First-principles data

At the PBEsol level, In$_{2}$Al$_{2}$GaP$_{3}$S$_{3}$ in Pmm2 shows a longitudinal speed of sound in a polycrystal of 4.701 km/s, a transverse speed of sound in a polycrystal of 2.600 km/s and an elastic Debye temperature of 304.0 K.